DFT results

When orthorhombic zirconium(IV) nitride is calculated with AMSET without the carriers' screening of phonons (r²SCAN's bands fitted to HSE06's, with spin-orbit coupling), the Fröhlich scattering fraction for holes in the impurity-free crystal at 600 K is 98 %, the p-type power factor anisotropy at 600 K (AMSET, best-axis peak over worst-axis value at the same doping) is 1.8, the maximum p-type power factor along the best axis at 600 K from AMSET is 4.8 μW/(cm K²), the AMSET electrical conductivity at 600 K for a hole concentration of 10¹⁹ cm⁻³ is 17 S/cm and the hole mobility at p = 10¹⁹ cm⁻³ and 600 K (AMSET) is 11 cm2/V·s.

We ran AMSET without the carriers' screening of phonons (r²SCAN's bands fitted to HSE06's, with spin-orbit coupling) on MgSnP2 (I-42d) and found that its Fröhlich scattering fraction for holes in the impurity-free crystal at 600 K is 89 %, its p-type power factor anisotropy at 600 K (AMSET, best-axis peak over worst-axis value at the same doping) is 1.0, its maximum p-type power factor along the best axis at 600 K from AMSET is 27.5 μW/(cm K²), its AMSET electrical conductivity at 600 K for a hole concentration of 10¹⁹ cm⁻³ is 31 S/cm and its hole mobility at p = 10¹⁹ cm⁻³ and 600 K (AMSET) is 20 cm2/V·s.

When Ta₂Au₃Cu₃Se₈ (R3m, rhombohedral) is calculated with AMSET without the carriers' screening of phonons (r²SCAN's bands fitted to HSE06's, with spin-orbit coupling), the Fröhlich scattering fraction for holes in the impurity-free crystal at 600 K is 85 %, the p-type power factor anisotropy at 600 K (AMSET, best-axis peak over worst-axis value at the same doping) is 6.0, the maximum p-type power factor along the best axis at 600 K from AMSET is 10.6 μW/(cm K²), the AMSET electrical conductivity at 600 K for a hole concentration of 10¹⁹ cm⁻³ is 5 S/cm and the hole mobility at p = 10¹⁹ cm⁻³ and 600 K (AMSET) is 3 cm2/V·s.

We ran AMSET without the carriers' screening of phonons (r²SCAN's bands fitted to HSE06's, with spin-orbit coupling) on SnSi₂S₆ (C2/c, monoclinic) and found that its Fröhlich scattering fraction for holes in the impurity-free crystal at 600 K is 97 %, its p-type power factor anisotropy at 600 K (AMSET, best-axis peak over worst-axis value at the same doping) is 4.4, its maximum p-type power factor along the best axis at 600 K from AMSET is 4.5 μW/(cm K²), its AMSET electrical conductivity at 600 K for a hole concentration of 10¹⁹ cm⁻³ is 3 S/cm and its hole mobility at p = 10¹⁹ cm⁻³ and 600 K (AMSET) is 2 cm2/V·s.

When Y₂TeS₂ (Immm, orthorhombic) is calculated with AMSET without the carriers' screening of phonons (r²SCAN's bands fitted to HSE06's, with spin-orbit coupling), the Fröhlich scattering fraction for holes in the impurity-free crystal at 600 K is 94 %, the p-type power factor anisotropy at 600 K (AMSET, best-axis peak over worst-axis value at the same doping) is 11.3, the maximum p-type power factor along the best axis at 600 K from AMSET is 10.0 μW/(cm K²), the AMSET electrical conductivity at 600 K for a hole concentration of 10¹⁹ cm⁻³ is 7 S/cm and the hole mobility at p = 10¹⁹ cm⁻³ and 600 K (AMSET) is 5 cm2/V·s.